formula & symmetry & system & measured & functional & result \\
\hline
CrB-type AlZr & #63 & - & - & DFT-PBEsol & lowest zone-centre optic mode frequency (negative when imaginary) 126.8 cm-1; coefficient of linear expansion at 300 K averaged over the three principal axes 7.923 ppm/°C; Grüneisen parameter at 300 K 1.343; constant-pressure heat capacity at 300 K 46.78 J/(mol K); entropy at 298.15 K 57.84 J/(mol K) \\
Cu3S8Ti3 & #166 & - & - & PBEsol+DMFT & γel 12.95 mJ/(mol K²) \\
AlBaLa & #44 & - & - & DFT (r2SCAN) & E above hull 86 meV atom⁻¹; cohesive energy (E_coh) 3.41 eV/atom; total DOS at the Fermi energy 0.70 per eV per atom; bare Sommerfeld coefficient 4.98 mJ/(mol K²); density 4.19 g/cm3 \\
Ir4Sc3Sn & #166 & - & - & DFT (r2SCAN) & S_vib at 50 K 29.6 J/(mol K); S_vib at 100 K 96.0 J/(mol K); S_vib at 200 K 202.4 J/(mol K); S_vib at 298 K 275.2 J/(mol K); S_vib at 600 K 410.4 J/(mol K); S_vib at 1000 K 511.2 J/(mol K) \\
Cr2Mn & Cmcm & - & - & DFT (r2SCAN) & E above hull 23 meV atom⁻¹; cohesive energy (E_coh) 3.38 eV/atom; total DOS at the Fermi energy 0.37 per eV per atom; bare Sommerfeld coefficient 2.58 mJ/(mol K²); density 6.35 g/cm3 \\
CoO8RbRu2 & #12 & - & - & r2SCAN+U & E above hull 80 meV atom⁻¹; total DOS at the Fermi energy 0.42 per eV per atom; bare Sommerfeld coefficient 12.0 mJ/(mol K²); density 4.05 g/cm3 \\
In2Y3Zn & #123 & - & - & DFT (r2SCAN) & E above hull 25 meV atom⁻¹; cohesive energy (E_coh) 3.66 eV/atom; total DOS at the Fermi energy 0.53 per eV per atom; bare Sommerfeld coefficient 7.50 mJ/(mol K²); density 6.18 g/cm3 \\
(110)-oriented Co2GaNb surface & #225 & 6.2 Å thick layer & - & PBEsol+DMFT & γel 15.292 mJ/(mol K²) \\
MgTiCuIn & P4mm & - & - & DFT (r2SCAN) & E above hull 42 meV atom⁻¹; cohesive energy (E_coh) 3.32 eV/atom; total DOS at the Fermi energy 0.41 per eV per atom; bare Sommerfeld coefficient 3.88 mJ/(mol K²); density 5.90 g/cm3 \\
Ag8ScZn2 & #12 & - & - & DFT (r2SCAN) & E above hull 40 meV atom⁻¹; cohesive energy (E_coh) 2.80 eV/atom; total DOS at the Fermi energy 0.29 per eV per atom; bare Sommerfeld coefficient 7.5 mJ/(mol K²); density 9.26 g/cm3 \\
EuPa2O6 & P-3m1 & - & - & DFT (r2SCAN) & E above hull 13 meV atom⁻¹; cohesive energy (E_coh) 7.42 eV/atom; total DOS at the Fermi energy 0.64 per eV per atom; bare Sommerfeld coefficient 13.50 mJ/(mol K²); density 9.56 g/cm3; ΔEf with SOC -3.887 eV/atom \\
D019 Fe3Ga & #194 & -0.8% uniaxial strain parallel to [0001] & - & PBEsol+DMFT & γel 82.80 mJ/(mol K²) \\
wurtzite boron phosphide (BP) & - & - & BP (cubic, F-43m): standard entropy 6.4 cal/(mol K) (298 K) & DFT (r2SCAN) & S_vib at 50 K 0.2 J/(mol K); S_vib at 100 K 1.8 J/(mol K); S_vib at 200 K 9.8 J/(mol K); S_vib at 298 K 19.2 J/(mol K); S_vib at 600 K 44.8 J/(mol K); S_vib at 1000 K 67.8 J/(mol K) \\
AgNi2Pb & #139 & - & - & PBEsol+DMFT & γel 7.276 mJ/(mol K²) \\
NiO3Sc & #62 & - & - & PBEsol+DMFT & γel 13.330 mJ/(mol K²) \\
AlGa3Ru4 & #229 & - & - & DFT (r2SCAN) & coefficient of linear expansion at 300 K averaged over the three principal axes 9.427 ppm/°C; Grüneisen parameter at 300 K 2.201; constant-pressure heat capacity at 300 K 193.12 J/(mol K); entropy at 298.15 K 242.96 J/(mol K) \\
CoTa2 & #140 & - & - & PBEsol+DMFT & γel 5.946 mJ/(mol K²) \\
Au8Sr3 & #71 & - & - & DFT (r2SCAN) & E above hull 32 meV atom⁻¹; cohesive energy (E_coh) 3.63 eV/atom; total DOS at the Fermi energy 0.29 per eV per atom; bare Sommerfeld coefficient 7.6 mJ/(mol K²); density 11.45 g/cm3; ΔEf with SOC -0.640 eV/atom \\
CLa2Ru & #71 & - & - & PBEsol+DMFT & γel 8.896 mJ/(mol K²) \\
Ga4Ir3La2Rh & #115 & - & - & DFT (r2SCAN) & E above hull 0.0 meV atom⁻¹; cohesive energy (E_coh) 5.45 eV/atom; total DOS at the Fermi energy 0.41 per eV per atom; bare Sommerfeld coefficient 9.7 mJ/(mol K²); density 10.86 g/cm3; ΔEf with SOC -0.835 eV/atom \\
gallium vanadate (GaVO4) & #63 & - & - & r2SCAN, harmonic & first phonon band gap edge ratio from r2SCAN (upper/lower, 1 when there is no gap) 1.19; DFT-r2SCAN zero point energy 77.7 meV atom⁻¹; S_vib(298 K, r2SCAN) 100.2 J/(mol K) \\
Mg2MnAl3S8 & R-3m & - & - & DFT (r2SCAN) & CV,m at 50 K 43 J/(mol K); CV,m at 100 K 144 J/(mol K); CV,m at 200 K 263 J/(mol K); CV,m at 298 K 305 J/(mol K); CV,m at 600 K 337 J/(mol K); CV,m at 1000 K 344 J/(mol K) \\
Sr2PdAl3 & R-3m & - & - & DFT (r2SCAN) & E above hull 98 meV atom⁻¹; cohesive energy (E_coh) 3.51 eV/atom; total DOS at the Fermi energy 0.54 per eV per atom; bare Sommerfeld coefficient 7.56 mJ/(mol K²); density 4.50 g/cm3 \\
WVSe3Te & P3m1 & - & - & PBEsol+DMFT & γel 20.064 mJ/(mol K²) \\